DFT results

| Crystal | Symmetry | Theory | Remark | Result |
|---|---|---|---|---|
| orthorhombic ZrReN₃ | Cmcm | r2SCAN | - | total spin moment 0.00 μB/formula unit |
| rhombohedral LuInS₂ | R3̄m | r2SCAN+rVV10 | - | magnetic moment per formula unit 0.00 μB |
| LaCoAl3 | Pnma | r2SCAN | - | total spin moment per formula unit 0.00 μB |
| rhombohedral MgFe(CO₃)₂ | R3̄ | r2SCAN+U | - | net moment 4.0 μB per formula unit |
| Mg8Mo16O31F | Cm | r2SCAN+U | - | magnetic moment per formula unit 5.00 μB |
| orthorhombic Ce₂PdS₄ | Fdd2 | r2SCAN | - | net magnetic moment 0.00 μB/formula unit |
| monoclinic HfTaSe₄ | C2/m | r2SCAN | - | net moment 0.00 μB/formula unit |
| YZrAl | I4/mmm | r2SCAN | - | net magnetic moment 0.58 μB/formula unit |
| Hg2ZnS3 | Cmc21 | HSE06 | - | net moment 0.00 μB/formula unit |
| AmSi2O2N2 | P1 | r2SCAN | - | total spin moment 7.0 μB/formula unit |
| Mn2FePb | P4/mmm | r2SCAN | another spin order may be lower | magnetic moment 10.54 μB per formula unit |
| monoclinic Mn₂SnS₆ | C2/m | r2SCAN+rVV10 | - | total spin moment 0.00 μB/formula unit |